Task: estimate the r²SCAN result for a (001) slab of M'-type YbTaO$_{4}$ (terminated by a half-occupied layer of O over O, YbTa, O and 2 O).
Answer: occupied surface-state energy referenced to the valence band top 0.24 eV, onset of empty surface states below the bulk CB edge 0.19 eV and direction-averaged surface stress (tensile positive) 3.5 N/m

Q: What does r²SCAN give for the (201) surface of Ba2CuGe2O7 [P-421m] (ending in O over O, O, O, Ge, Ge and Ba2O)?
A: The occupied surface-state energy referenced to the valence band top is 0.30 eV, the onset of empty surface states below the bulk CB edge is 0.38 eV and the direction-averaged surface stress (tensile positive) is 0.5 N/m.

Task: estimate the r2SCAN+U result for a (01-12) slab of FeIn(BO$_{3}$)$_{2}$ [R-3, no. 148] (terminated by a half-occupied layer of O over a half-occupied layer of B$_{2}$O$_{2}$, a half-occupied layer of O and FeIn).
Answer: occupied surface-state energy referenced to the valence band top 0.15 eV and direction-averaged surface stress (tensile positive) 1.2 N/m

Q: What does r²SCAN give for a (3-2-12) slab of Sr$_{6}$YGa(BO$_{3}$)$_{6}$ [R-3, no. 148] (terminated by O over O and 2 O)?
A: The occupied surface-state energy referenced to the valence band top is 0.79 eV, the onset of empty surface states below the bulk CB edge is 0.39 eV and the direction-averaged surface stress (tensile positive) is 0.6 N/m.

Task: estimate the r²SCAN result for the (001) surface of SrZnF4 [I41/a] (ending in 2 F over SrZn).
Answer: occupied surface-state energy referenced to the valence band top 0.34 eV and direction-averaged surface stress (tensile positive) 0.4 N/m

Task: estimate the r²SCAN result for a (001) slab of CaSc$_{2}$O$_{4}$ [Pnma, no. 62] (terminated by O over O and Ca).
Answer: occupied surface-state energy referenced to the valence band top 0.15 eV and direction-averaged surface stress (tensile positive) 0.1 N/m

Q: What does r²SCAN give for a (100) slab of Ba$_{2}$V$_{2}$Te$_{2}$O$_{11}$ [P2$_{1}$/m, no. 11] (terminated by 2 O over 2 Ba)?
A: The occupied surface-state energy referenced to the valence band top is 0.10 eV and the direction-averaged surface stress (tensile positive) is -0.3 N/m.

Task: estimate the r²SCAN result for a (001) slab of Ba$_{2}$SrO$_{3}$ [Immm, no. 71] (terminated by Ba over O).
Answer: occupied surface-state energy referenced to the valence band top 0.21 eV and direction-averaged surface stress (tensile positive) 1.2 N/m

Q: What does r²SCAN give for the (221) surface of CuWO4 [P-1] (ending in half a plane of O over half a plane of O and CuO)?
A: The occupied surface-state energy referenced to the valence band top is 0.27 eV and the direction-averaged surface stress (tensile positive) is 0.9 N/m.

Task: estimate the r²SCAN result for a (0001) slab of In$_{6}$IrO$_{12}$ [R-3, no. 148] (terminated by 3 O over 3 O and 3 In).
Answer: occupied surface-state energy referenced to the valence band top 0.11 eV and direction-averaged surface stress (tensile positive) 2.9 N/m

Task: estimate the r²SCAN result for the (100) surface of tetragonal SrSnO3 [I4/mcm] (ending in O over SrSnO).
Answer: occupied surface-state energy referenced to the valence band top 0.44 eV, onset of empty surface states below the bulk CB edge 0.20 eV and direction-averaged surface stress (tensile positive) 0.8 N/m

Q: What does r²SCAN give for a (001) slab of Na$_{3}$Th(PO$_{4}$)(P$_{2}$O$_{7}$) [P-1, no. 2] (terminated by a half-occupied layer of O over Na)?
A: The occupied surface-state energy referenced to the valence band top is 0.63 eV, the onset of empty surface states below the bulk CB edge is 0.12 eV and the direction-averaged surface stress (tensile positive) is 1.5 N/m.

Task: estimate the r²SCAN result for a (010) slab of Tb$_{3}$InS$_{6}$ [Pnnm, no. 58] (terminated by a half-occupied layer of In over S) (remark: 4f levels left out).
Answer: occupied surface-state energy referenced to the valence band top 0.47 eV and direction-averaged surface stress (tensile positive) -0.6 N/m

Q: What does r²SCAN give for the (100) surface of Ta2NbO7F [Cmmm] (ending in 2 O over Ta2NbO3F)?
A: The occupied surface-state energy referenced to the valence band top is 0.16 eV and the direction-averaged surface stress (tensile positive) is 4.2 N/m.

Task: estimate the r2SCAN+U result for a (100) slab of NaLaNiWO$_{6}$ [P2$_{1}$/m, no. 11] (terminated by 2 O over O and LaNiW).
Answer: occupied surface-state energy referenced to the valence band top 0.23 eV, onset of empty surface states below the bulk CB edge 0.76 eV and direction-averaged surface stress (tensile positive) 0.0 N/m

Task: estimate the r2SCAN+rVV10 result for a (100) slab of Ba$_{2}$GaSbS$_{5}$ [Pnma, no. 62] (terminated by S over Sb).
Answer: occupied surface-state energy referenced to the valence band top 0.16 eV and direction-averaged surface stress (tensile positive) 0.3 N/m

Q: What does r²SCAN give for a (100) slab of Pr$_{2}$SiO$_{4}$(CN$_{2}$) [P-1, no. 2] (terminated by N over Pr) (remark: 4f levels left out)?
A: The occupied surface-state energy referenced to the valence band top is 0.64 eV, the onset of empty surface states below the bulk CB edge is 0.26 eV and the direction-averaged surface stress (tensile positive) is 0.3 N/m.

Q: What does r²SCAN give for the (100) surface of β-TaON [P21/c] (ending in O over Ta)?
A: The occupied surface-state energy referenced to the valence band top is 0.28 eV and the direction-averaged surface stress (tensile positive) is 0.7 N/m.

Task: estimate the r2SCAN+U result for a (110) slab of ZrVO$_{4}$ [C2/m, no. 12] (terminated by O over O and V).
Answer: occupied surface-state energy referenced to the valence band top 0.25 eV and direction-averaged surface stress (tensile positive) 1.9 N/m

Q: What does r²SCAN give for a (001) slab of BeAs$_{2}$ [C2/c, no. 15] (terminated by BeAs over 2 As)?
A: The occupied surface-state energy referenced to the valence band top is 0.12 eV and the direction-averaged surface stress (tensile positive) is 0.8 N/m.

Q: What does r²SCAN give for the (01-1) surface of alpha-Y2Si2O7 [P-1] (ending in 3 O over O)?
A: The occupied surface-state energy referenced to the valence band top is 0.27 eV, the onset of empty surface states below the bulk CB edge is 0.12 eV and the direction-averaged surface stress (tensile positive) is 2.8 N/m.

Q: What does r²SCAN give for a (001) slab of orthorhombic La$_{2}$CuO$_{4}$ (terminated by a half-occupied layer of O over O)?
A: The occupied surface-state energy referenced to the valence band top is 0.13 eV, the onset of empty surface states below the bulk CB edge is 0.32 eV and the direction-averaged surface stress (tensile positive) is 1.0 N/m.

Q: What does r²SCAN give for a (021) slab of LuBiO$_{4}$ [C2/c, no. 15] (terminated by a half-occupied layer of O over a half-occupied layer of O and O)?
A: The occupied surface-state energy referenced to the valence band top is 0.43 eV and the direction-averaged surface stress (tensile positive) is 1.6 N/m.

Task: estimate the r²SCAN result for a (010) slab of monoclinic Sr$_{2}$ScSbO$_{6}$ (terminated by 2 O over Sr$_{2}$ScSbO$_{2}$).
Answer: occupied surface-state energy referenced to the valence band top 0.47 eV, onset of empty surface states below the bulk CB edge 1.25 eV and direction-averaged surface stress (tensile positive) 0.8 N/m